Computed values

| Compound | Symmetry | Theory | Result |
|---|---|---|---|
| PbGe$_3$S$_2$Se$_2$ | Imm2, No. 44 | optB88-vdW | unit cell volume 395.9 Å³; number of formula units Z 2 |
| TaAlCo$_4$ | F-43m, No. 216 | r2SCAN+rVV10 | unit cell volume 281.7 Å³; number of atoms in the cell 24 |